Calculated properties

Formula & Space group & Method & Result \\
\hline
Al1 Au1 Cu1 Mg3 Y3 & P6̄ & r2SCAN meta-GGA & yttrium 4d occupation number per atom 2.3; occupied Y 4d band center relative to the Fermi level -1.67 eV; copper 3d occupation number per atom 9.8; occupied Cu 3d band center relative to the Fermi level -3.02 eV; gold 5d occupation number per atom 9.6; occupied Au 5d band center relative to the Fermi level -5.15 eV \\
Zn2SnO4 & Cmmm & PBE0 & calculated lowest direct bandgap 3.281 eV \\